* rhombohedral K2TlAsBr6 (R3): HSE06 computed E_gap 2.2 eV
* monoclinic Sn2SiS4 (P2_1/c): HSE06 computed E_gap 2.6 eV; vs measured: band gap 2.0 eV (monoclinic)
* Mg2HgTe3 (Cc): an optimally tuned hybrid with spin-orbit coupling computed E_gap 2.2 eV
* orthorhombic Al3AsTe3 (C222_1): HSE06 computed E_gap 1.7 eV
* Ba4HfAs4 (P42/nmc): r2SCAN+rVV10 computed E_gap 1.0 eV
* tetragonal La2CoPt3As4 (P-4m2): r2SCAN computed E_gap 0.0 eV
* (100) monoclinic Mo2PtPd6 surface (C2/m), film 11.0 angstroms in thickness: PBEsol computed E_gap 0.0 eV
* rhombohedral InCuO (R-3m): HSE06 computed E_gap 0.0 eV
* Co2MnIn (Fm-3m): r2SCAN computed E_gap 0.0 eV
* tetragonal CuAlGeS4 (I-4): HSE06 computed E_gap 2.9 eV
* orthorhombic yttrium orthoscandate (YScO3) (Imma): PBEsol computed E_gap 3.6 eV; vs measured: YScO3 (phase not stated): band gap 5.8 eV (film, co-sputtered on Ge)
* tetragonal Ca2Pd4AgSb3 (P-4m2): HSE06 computed E_gap 0.0 eV